[r²SCAN] BiCoZr4 [P2_1/m]: lightness in the CIE L*a*b* color space = 77, color coordinate a* = 1, b* coordinate in CIELAB colour space = 1, C* (CIELAB color) = 1
[r²SCAN] Ag3Mg4Sr2Zn [P-4m2]: lightness in the CIE L*a*b* color space = 93, color coordinate a* = 0.00, b* coordinate in CIELAB colour space = 3, C* (CIELAB color) = 3
[r²SCAN] La2Au3Zn6 [P-62m]: lightness in the CIE L*a*b* color space = 83, color coordinate a* = 3, b* coordinate in CIELAB colour space = 4, C* (CIELAB color) = 4
[r²SCAN] Ag2Mg10Sr [Fmmm]: lightness in the CIE L*a*b* color space = 91, color coordinate a* = 0.00, b* coordinate in CIELAB colour space = 0.00, C* (CIELAB color) = 0.00
[r²SCAN] GeRhZr2 [Pmc2_1]: lightness in the CIE L*a*b* color space = 79, color coordinate a* = -1, b* coordinate in CIELAB colour space = 4, C* (CIELAB color) = 4
[r²SCAN] Pd2Pt3Ti3 [Immm]: lightness in the CIE L*a*b* color space = 77, color coordinate a* = 0.00, b* coordinate in CIELAB colour space = -1, C* (CIELAB color) = 1
[r²SCAN] La2Ni4Al3 [Cmce]: lightness in the CIE L*a*b* color space = 79, color coordinate a* = 1, b* coordinate in CIELAB colour space = 3, C* (CIELAB color) = 3
[r2SCAN+rVV10] La4AsP3 [Cmmm]: lightness in the CIE L*a*b* color space = 63, color coordinate a* = 3, b* coordinate in CIELAB colour space = 1, C* (CIELAB color) = 3